{"formula": "NaLi3(NH2)4", "sg": "I-4, tetragonal", "xc": "r²SCAN", "largest linear electro-optic coefficient [pm/V]": 0.78, "maximum n³r [pm/V]": 3.07, "max. EO figure of merit n³r/ε_r (ε_r parallel to the field) [pm/V]": 0.54}
{"formula": "As2OS2", "sg": "P-1, triclinic", "xc": "r²SCAN", "band gap E_g neglecting spin-orbit coupling (r2SCAN) [eV]": 1.57}
{"formula": "C11H15N5S", "sg": "P-1", "xc": "r²SCAN+rVV10", "rate of change of the band gap with pressure [meV/GPa]": -120, "computed bandgap volume deformation potential α_V [eV]": 1.62, "computed hydrostatic deformation potential of the lowest direct gap (dE/d ln V) [eV]": 1.48, "inverse volume compressibility [GPa]": 13.5}
{"formula": "lanthanum copper oxide La2CuO4", "sg": "Cmce, orthorhombic", "xc": "r²SCAN", "mass density [g/cm^3]": 7.02, "E_hull (compound itself excluded from the hull) [meV/atom]": 32, "density of states at the Fermi energy [per eV per atom]": 0.15, "lab value": "density = 7.03 g/cm³ (single crystal, annealed in N2)"}